Computed values

Within optPBE-vdW, Cu₂CdGeS₃Se (Cm) is found to have a unit cell volume of 345.5 Å³, a number of formula units Z of 2 and a volume per atom of 21.59 Å³.
Within r2SCAN, Mo4GaPbC2 (P-6m2) is found to have a unit-cell volume (8 atoms) of 115.0 Å³.
Cu₃BrCl₃ (P6₃/m) was studied in r²SCAN+rVV10, where its cell volume V equals 338.5 Å³ and its number of formula units Z equals 2.
Within HSE06, Fr2NaGaF6 (Fm-3m) is found to have a cell volume V (Z = 4) of 706.6 Å³.
Within r2SCAN, Ra₄Zr₃O₁₀ (I4/mmm) is found to have a conventional cell volume (Z = 2) of 557.3 Å³.
Ca₃TeO₆ (R3) was studied in r2SCAN, where its volume of the unit cell (hexagonal axes, Z = 3) equals 401.4 Å³.
La₃CaAu (Pm3̄m) was studied in PBEsol, where its cell volume equals 198.9 Å³ and its number of atoms in the cell equals 5.
Within r2SCAN, MgHfAs₂ (P3m1) is found to have a cell volume of 92.60 Å³, a number of atoms in the cell of 4 and a volume per atom of 23.15 Å³.
Within PBEsol, Nd2Ni12P7 (P-6) is found to have a volume of the unit cell (21 atoms) of 258.7 Å³.
demicheleite-(Br) (BiSBr) was studied in PBE+D3(BJ), where its unit cell volume equals 321.3 Å³ and its number of atoms in the cell equals 12.
Within LDA, Pt (Fm-3m) is found to have a unit cell volume of 59.38 Å³, a number of atoms in the cell of 4 and a volume per atom of 14.85 Å³.
In6P4SbAs (C2) was studied in PET-MAD-S 1.6 (machine-learned potential), where its conventional cell volume (Z = 2) equals 660.7 Å³ and its volume per atom equals 27.53 Å³.
KBaSb (F4̄3m) was studied in PBEsol, where its conventional cell volume equals 538.1 Å³ and its number of atoms in the cell equals 12.
Within PET-MAD-S 1.6 (machine-learned potential), C11b WSi₂ is found to have a volume of the conventional unit cell (Z = 2) of 79.98 Å³ and a volume per atom of 13.33 Å³.
Within Stillinger-Weber (force field), Cd₄Hg₄Se₇Te (Pmm2) is found to have a volume of the unit cell (16 atoms) of 457.7 Å³.
Eu3RhZn10 (Pmmm) was studied in PBE+U, where its volume of the unit cell (Z = 1) equals 301.6 Å³.
Within optB88-vdW, IrCu₃ (Pmm2) is found to have a volume of the unit cell (Z = 1) of 51.11 Å³ and a volume per atom of 12.78 Å³.
Ga₃P₂As (P3m1) was studied in WC, where its conventional cell volume (Z = 1) equals 128.2 Å³.
Co3Te4 (Fd-3m) was studied in r2SCAN, where its cell volume V equals 1226 Å³ and its number of formula units Z equals 8.
Within PET-OMAD-S (machine-learned potential), Zr2Mo3WO16 (P1) is found to have a cell volume of 283.6 Å³, a number of formula units Z of 1 and a volume per atom of 12.89 Å³.
Mn₂VSbO₆ (P2₁/c) was studied in r²SCAN+U, where its volume of the conventional unit cell equals 216.6 Å³ and its number of atoms in the cell equals 20.
Within PBEsol, InB₅P₃Sb₃ (P3m1) is found to have a unit cell volume of 199.3 Å³ and a number of formula units Z of 1.
Within r2SCAN, Fe₂Pd₉In (P4/mmm) is found to have a unit cell volume (12 atoms) of 178.9 Å³.
Within r²SCANh, CuCoO(PO₄) (C2/c) is found to have a unit cell volume of 342.7 Å³, a number of atoms in the cell of 32 and a volume per atom of 10.71 Å³.